DFT results

crystal	space group	case	theory	electronic specific-heat coefficient γ [mJ/(mol K²)]
Y6MnAs2 (yttrium manganese arsenide)	P-62m	(10-10) surface plane, film 6.7 angstroms in thickness	PBEsol+DMFT	64.917
Pt2PdSn6 intermetallic	P-3m1	(10-10) surface plane, film 3.9 angstroms in thickness	PBEsol+DMFT	8.226
Hf2TiAl intermetallic	Fm-3m	-	PBEsol+DMFT	34.520
Nb3Hg2	I4/mmm	-	PBEsol+DMFT	7.055